Calculated properties

Task: estimate the r²SCAN result for Zn4O(AsO4)2 [P21/c].
Answer: unit cell volume 716.4 Å³ and number of formula units Z 4

Task: estimate the r²SCAN result for V2Cu5Ni [P-4m2].
Answer: unit cell volume (8 atoms) 94.24 Å³

Task: estimate the r²SCAN result for La2AgSi [Pmmm].
Answer: unit cell volume (4 atoms) 106.1 Å³

Q: What does LAK give for YGaAl2N4 [Cm]?
A: The unit cell volume (16 atoms) is 204.0 Å³ and the volume per atom is 12.75 Å³.

Q: What does r²SCAN give for Ba3ZnSe4 [R-3c]?
A: The unit cell volume (hexagonal axes) is 1572 Å³, the number of formula units Z is 6 and the volume per atom is 32.76 Å³.

Task: estimate the PBE result for La2ZrN2S2 [P-6m2].
Answer: unit cell volume 145.1 Å³ and number of formula units Z 1

Task: estimate the LDA result for L10 NiFe.
Answer: unit cell volume (2 atoms) 20.67 Å³

Q: What does vdW-DF3-opt2 give for TiVGe2Si2 [F222]?
A: The unit cell volume (24 atoms) is 342.2 Å³.

Q: What does LDA give for Ca2Pb3As3O12Br [P6_3/m]?
A: The unit cell volume (Z = 2) is 622.3 Å³.

Q: What does PBEsol give for AgCu2AlO4 [I-42m]?
A: The unit cell volume (16 atoms) is 178.6 Å³.

Q: What does r2SCAN+rVV10 give for AgTaI6 [R-3]?
A: The unit cell volume (hexagonal axes) is 843.8 Å³ and the number of atoms in the cell is 24.

Task: estimate the r2SCAN+rVV10 result for Ti3Ag7Ga2 [P4/mmm].
Answer: unit cell volume 196.0 Å³ and number of formula units Z 1

Q: What does LDA give for ScGaN2 [C2/m]?
A: The unit cell volume is 162.1 Å³ and the number of formula units Z is 4.

Task: estimate the HSE06 result for KAgC2 [P4_2/mmc] (remark: doubtful: two programs disagree under PBEsol).
Answer: unit cell volume (8 atoms) 209.9 Å³

Q: What does PET-OMat-S (machine-learned potential) give for CuSc4MnSe8 [R3m]?
A: The unit cell volume (hexagonal axes) is 1011 Å³ and the number of atoms in the cell is 42.

Task: estimate the MACE-MPA-0 (machine-learned potential) result for Sr4Al2InPbBi8 [Pmm2].
Answer: unit cell volume (16 atoms) 501.5 Å³

Q: What does PBEsol give for GdLaO3 [P3m1]?
A: The unit cell volume is 74.59 Å³ and the number of formula units Z is 1.

Task: estimate the HSE06 result for AgNiP [P4/nmm].
Answer: unit cell volume 86.03 Å³ and number of formula units Z 2

Task: estimate the r2SCAN+U result for MgCrF6 [R-3].
Answer: unit cell volume (hexagonal axes) 288.0 Å³ and number of formula units Z 3

Task: estimate the PBE result for MgCdC12 [P6/mmm] (remark: doubtful: it relaxed to a cell whose proportions differ from the given one's by over 8%).
Answer: unit cell volume 186.2 Å³, number of atoms in the cell 14 and volume per atom 13.30 Å³

Task: estimate the r²SCAN result for NaMgPd3Hg4 [P6/mmm].
Answer: unit cell volume (Z = 1) 195.4 Å³ and volume per atom 21.71 Å³

Q: What does r²SCAN give for Na2BeO2 [C2/m]?
A: The unit cell volume is 265.0 Å³, the number of formula units Z is 4 and the volume per atom is 13.25 Å³.

Task: estimate the r²SCAN result for FePtO4 [Imm2].
Answer: unit cell volume (Z = 4) 235.3 Å³ and volume per atom 9.805 Å³

Task: estimate the PBEsol result for AlB4Sb3As2 [R3m].
Answer: unit cell volume (hexagonal axes) 531.5 Å³ and number of atoms in the cell 30